| formula | symmetry | method | strongest infrared line [cm-1] | strongest infrared line's intensity [km/mol] | total infrared intensity [km/mol] | highest polar longitudinal frequency [cm-1] |
|---|---|---|---|---|---|---|
| monoclinic Ba1 Ga2 O6 Te1 | #15 | r2SCAN | 331 | 1397 | 6869 | 796 |
| orthorhombic cesium guanidinate | #62 | r2SCAN+rVV10 and r2SCAN | 3353 | 1450 | 5421 | 3444 |
| CsRb2PdF5 | P4/mbm | r2SCAN | 527 | 330 | 1246 | 564 |
| orthorhombic Ba2 Ga6 O11 | #58 | r2SCAN | 371 | 830 | 11488 | 804 |
| PrHo3S6 | P21/m | r2SCAN | 186 | 1546 | 4930 | 351 |
| orthorhombic B3 H12 Rb1 Sr1 | #33 | r2SCAN | 2387 | 937 | 5550 | 2480 |
| orthorhombic indium(III) telluride | #44 | r2SCAN+rVV10 and r2SCAN | 138 | 235 | 694 | 197 |
| SrCa2WN4 | Pbca | r2SCAN | 760 | 1148 | 7293 | 927 |
| sillenite Bi₂₅FeO₄₀ | #195 | r2SCAN+U and HSE06 | 219 | 12814 | 68794 | 633 |
| tetragonal Ag1 Te2 Y1 | #113 | r2SCAN+rVV10 and r2SCAN | 165 | 344 | 989 | 197 |
| tetragonal Na2 O12 P4 Sr1 | #125 | r2SCAN | 954 | 4094 | 11462 | 1349 |
| rhombohedral Ca1 N2 Zr1 | #166 | r2SCAN | 240 | 4272 | 8482 | 613 |